Calculated properties

r2SCAN+rVV10 run on triclinic C₁₈H₂₂CuN₄O₈S₂ in P1̄ finished: 2p orbital population per C atom (occupied states) = 2.7, DOS-weighted average of E − E_VBM over occupied C 2p states = -5.78 eV, 2p orbital population per O atom (occupied states) = 4.8, DOS-weighted average of E − E_VBM over occupied O 2p states = -4.03 eV, 3p orbital population per S atom (occupied states) = 1.4, DOS-weighted average of E − E_VBM over occupied S 3p states = -7.31 eV
r²SCAN run on Ca2LaAu3 in P4/mmm finished: 5d orbital population per La atom (occupied states) = 2.4, band center ε_5d − E_F of occupied La states = -2.53 eV, 4f orbital population per La atom (occupied states) = 0.2, band center ε_4f − E_F of occupied La states = -2.28 eV, 5d orbital population per Au atom (occupied states) = 9.7, band center ε_5d − E_F of occupied Au states = -4.78 eV
r²SCAN run on monoclinic AuZn₁₃ in C2/m finished: 5d orbital population per Au atom (occupied states) = 9.7, band center ε_5d − E_F of occupied Au states = -6.28 eV, 3d orbital population per Zn atom (occupied states) = 10, band center ε_3d − E_F of occupied Zn states = -8.20 eV
r²SCAN run on tetragonal Ca₂Pd₄Ge₃Sb in P4̄m2 finished: 4d orbital population per Pd atom (occupied states) = 9.3, band center ε_4d − E_F of occupied Pd states = -3.61 eV, 4s orbital population per Ge atom (occupied states) = 1.6, band center ε_4s − E_F of occupied Ge states = -8.75 eV, 4p orbital population per Ge atom (occupied states) = 3.1, band center ε_4p − E_F of occupied Ge states = -3.24 eV
r2SCAN+rVV10 run on monoclinic C₆H₁₈CaN₂O₇ in C2/c finished: 1s orbital population per H atom (occupied states) = 0.5, DOS-weighted average of E − E_VBM over occupied H 1s states = -5.20 eV
r2SCAN+rVV10 run on trigonal ZnC₂O₄·4H₂O in P3₁21 finished: 2p orbital population per O atom (occupied states) = 4.9, DOS-weighted average of E − E_VBM over occupied O 2p states = -3.75 eV
r²SCAN run on tetragonal ScPd₁₂Sn₃ in P4/mmm finished: 3d orbital population per Sc atom (occupied states) = 1.7, band center ε_3d − E_F of occupied Sc states = -2.52 eV, 4d orbital population per Pd atom (occupied states) = 9.4, band center ε_4d − E_F of occupied Pd states = -2.75 eV, 5s orbital population per Sn atom (occupied states) = 1.4, band center ε_5s − E_F of occupied Sn states = -7.55 eV
r2SCAN+rVV10 run on monoclinic NiAuBi₄ in C2/c finished: 6p orbital population per Bi atom (occupied states) = 3.1, band center ε_6p − E_F of occupied Bi states = -3.36 eV
r2SCAN+rVV10 run on monoclinic C₈H₁₀N₆O₂ in P2₁/c finished: 2p orbital population per C atom (occupied states) = 2.6, DOS-weighted average of E − E_VBM over occupied C 2p states = -5.73 eV, 1s orbital population per H atom (occupied states) = 0.7, DOS-weighted average of E − E_VBM over occupied H 1s states = -5.86 eV, 2p orbital population per O atom (occupied states) = 4.7, DOS-weighted average of E − E_VBM over occupied O 2p states = -3.02 eV
r2SCAN+rVV10 run on orthorhombic Ba₃Pt₄Sb₄ in Immm finished: 5p orbital population per Ba atom (occupied states) = 6.0, band center ε_5p − E_F of occupied Ba states = -13.48 eV, 5d orbital population per Pt atom (occupied states) = 9.2, band center ε_5d − E_F of occupied Pt states = -3.17 eV, 5s orbital population per Sb atom (occupied states) = 1.7, band center ε_5s − E_F of occupied Sb states = -9.55 eV
r²SCAN run on tetragonal ScTi₂In₄ in I4/mmm finished: 3d orbital population per Sc atom (occupied states) = 1.8, band center ε_3d − E_F of occupied Sc states = -1.34 eV, 3d orbital population per Ti atom (occupied states) = 2.9, band center ε_3d − E_F of occupied Ti states = -1.34 eV, 5s orbital population per In atom (occupied states) = 1.1, band center ε_5s − E_F of occupied In states = -6.12 eV
r2SCAN+rVV10 run on tetragonal BaSr₂SiO in P4/mmm finished: 5p orbital population per Ba atom (occupied states) = 5.9, band center ε_5p − E_F of occupied Ba states = -13.82 eV, 3p orbital population per Si atom (occupied states) = 4.3, band center ε_3p − E_F of occupied Si states = -1.28 eV, 2p orbital population per O atom (occupied states) = 5.4, band center ε_2p − E_F of occupied O states = -4.52 eV
r²SCAN run on orthorhombic La₂PdZn₅ in Cmcm finished: 5d orbital population per La atom (occupied states) = 2.7, band center ε_5d − E_F of occupied La states = -2.07 eV, 4f orbital population per La atom (occupied states) = 0.2, band center ε_4f − E_F of occupied La states = -1.50 eV, 4d orbital population per Pd atom (occupied states) = 9.4, band center ε_4d − E_F of occupied Pd states = -3.09 eV
r2SCAN+U run on rhombohedral CsIn₂NpBr₆ in R3 finished: 5p orbital population per Cs atom (occupied states) = 6.0, DOS-weighted average of E − E_VBM over occupied Cs 5p states = -8.08 eV, 5s orbital population per In atom (occupied states) = 1.9, DOS-weighted average of E − E_VBM over occupied In 5s states = -2.61 eV, 5p orbital population per In atom (occupied states) = 0.8, 6d orbital population per Np atom (occupied states) = 1.7
r²SCAN run on orthorhombic NpPN in Cmcm finished: 6d orbital population per Np atom (occupied states) = 1.8, band center ε_6d − E_F of occupied Np states = -3.85 eV, 5f orbital population per Np atom (occupied states) = 3.9, band center ε_5f − E_F of occupied Np states = -1.13 eV, 3p orbital population per P atom (occupied states) = 3.2, band center ε_3p − E_F of occupied P states = -3.82 eV
r²SCAN run on cubic CrCoIrAl in F4̄3m finished: 3p orbital population per Al atom (occupied states) = 2.4, band center ε_3p − E_F of occupied Al states = -4.01 eV